intermetallic Ni2AuGa in #123; HISS; lowest zone-center optical phonon frequency (negative if imaginary) 93.18 cm^-1
rhombohedral NbKO3, +1.5% uniaxial strain along [1-100]; r2SCAN; lowest zone-center optical phonon frequency (negative if imaginary) 171.1 cm^-1; direction-averaged optical dielectric constant 4.850; polarization-averaged long-wavelength refractive index 2.202; vs experiment: unstrained NbKO3 (Amm2): electronic permittivity = 4.5 (single crystal, at 1060 nm, square of refractive index at 1.06 um), refractive index = 2.3
intermetallic Ta4W in #166; AM05; lowest zone-center optical phonon frequency (negative if imaginary) 134.7 cm^-1
magnesium scandium nitride MgSc2N in #166; PBEsol; lowest zone-center optical phonon frequency (negative if imaginary) 109.0 cm^-1; 300 K lattice-scattering resistivity in the basal plane 24.09 μΩ·cm; phonon contribution to the c-axis resistivity at room temperature 72.42 μΩ·cm; electron-phonon coupling strength λ 0.271; electron mean free path (EMFP) at room temperature 6.170 nm